Compound & Symmetry & Case & Theory & Remark & Result \\
\hline
Eu4O19Re6 & #197 & - & DFT-r2SCAN & - & unsigned on-site spin magnetic moment (Eu, w/ SOC) 6.31 μB; total spin magnetization with SOC 25.70 μB per formula unit \\
MoTa7 & #139 & +0.5% biaxial strain parallel to (001) & DFT-r2SCAN & - & lattice parameter a 4.671 Å; lattice constant c 13.06 Å; crystallographic density Dx 15.88 g/cm^3; mean nearest-neighbour distance 2.834 Å; d_min(Ta–first shell) 2.829 Å; maximum first-shell bond length around tantalum 3.339 Å \\
Br6OsRb & #166 & - & r2SCAN+rVV10 & - & hole effective mass in the ab plane 1.0 m0; hole mass parallel to the c-axis 3.3 m0 \\
AgI6NaPb2 & #146 & - & r2SCAN+rVV10 & - & principal EFG component Vzz at the Na site 0.02 ×10²¹ V/m²; ηQ(Na) 0.00; unsigned quadrupole coupling constant (QCC) of Na 0.051 MHz; highest-frequency Na NQR line 0.026 MHz; principal EFG component Vzz at the Ag site -0.032 ×10²¹ V/m²; ηQ(Ag) 0.00 \\
Hg2SiTe4 & #82 & - & r2SCAN+rVV10 & - & electron effective mass in the ab plane 0.13 m0; electron effective mass me* along the c direction 0.19 m0 \\
Na2O13Ti6 & #12 & - & DFT-r2SCAN & - & lattice parameter a 15.103 Å; unit-cell edge length b 3.727 Å; lattice constant c 9.204 Å; unit cell parameter beta 98.97 ° \\
BaH8Mo2 & #8 & - & DFT-r2SCAN & - & CIELAB lightness L* 62; a* value 2; b* -2; C* 3 \\
C6H4BCl3N2Se & #12 & - & TASK & doubtful & direction-averaged hole mass mh (harmonic mean) 2.740 m0 \\
Al2AuPd4Y & #139 & - & DFT-r2SCAN & - & bare plasma frequency ωpl 4.08 eV; √⟨v_F²⟩ 6.99 ×10⁵ m/s; ρ0λ product 21.8 ×10⁻¹⁶ Ω m²; ωp,min 2.85 eV; Drude plasma energy (maximum over directions) 4.57 eV; ρ0λ along the best axis 17.4 ×10⁻¹⁶ Ω m² \\
MoTe6W2 & #187 & - & r2SCAN+rVV10 shifted to the HSE06 gap & - & calculated absorption threshold measured from the band-gap energy 0.17 eV; direct absorption onset at α = 10 μm⁻¹ 1.56 eV; coefficient of direct absorption for 589 nm light 26 per μm; ideal solar cell efficiency for a 0.5 μm thick absorber with direct absorption only 29.4 % \\
InGa3As4 & P-43m & electrons & HSE06 + spin-orbit coupling & - & thermoelectric power at 300 K and a carrier density of 1e+18 cm⁻³ -146 μV/K; thermoelectric power at 300 K and a carrier density of 1e+19 cm⁻³ -44 μV/K \\
Be4NiO5 & #31 & - & r2SCAN+U & - & B0 211 GPa \\